La2CoSb4 [P-4m2]
functional: r2SCAN
largest atom-resolved magnetic moment: 1.67 μ_B
μ_0M: 0.00 T
magnitude of the spin polarization at the Fermi level: 0.00 %
energy by which FM order is favored over the best competing order: -34 meV per magnetic atom

Sn6SiO8 [F-43m]
functional: r2SCAN
V_zz(Sn): -30.5 ×10²¹ V/m²
quadrupole asymmetry parameter for tin: 0.75
V_zz(Si): 0.00 ×10²¹ V/m²

amorphous silicon-nitrogen (46.5 at.% Si and 53.5 at.% N, density 2.68 g/cm³)
functional: r²SCAN+rVV10
remark: a learned potential made the glass; this method failed its lab check; its conductivities tend to be low
AF thermal conductivity at 100 K: 0.472 W/(m·K)
AF thermal conductivity at 150 K: 0.753 W/(m·K)
AF thermal conductivity at 200 K: 0.965 W/(m·K)
AF thermal conductivity at 250 K: 1.12 W/(m·K)
AF thermal conductivity at 400 K: 1.38 W/(m·K)
AF thermal conductivity at 500 K: 1.47 W/(m·K)

Tl3Mn2USe6 [C2/m]
functional: r²SCAN+rVV10
opposite-spin valence band edge below the VBM: 0.22 eV
E_CBM(opposite spin) − E_CBM: 0.50 eV

MgMnIr2 [P4/mmm]
functional: r2SCAN
resistivity–mean free path product along the worst axis: 17.1 ×10⁻¹⁶ Ω m²

V4FeRu3 [Pmmm]
functional: r2SCAN
logarithmic derivative of the magnetic moment with respect to volume: 4.30
bulk modulus −V(∂P/∂V): 227 GPa

AsTeF [P21]
functional: r²SCAN+rVV10
formation energy per atom: -0.99 eV/atom

Ta2Rh2InSb [I-42d], holes
functional: HSE06+SOC
Seebeck coefficient at 600 K and a carrier concentration of 1e+18 cm⁻³: 615 μV/K
Seebeck coefficient at 600 K and a carrier concentration of 1e+19 cm⁻³: 418 μV/K
Seebeck coefficient at 600 K and a carrier concentration of 1e+20 cm⁻³: 234 μV/K
Seebeck coefficient at 600 K and a carrier concentration of 1e+21 cm⁻³: 103 μV/K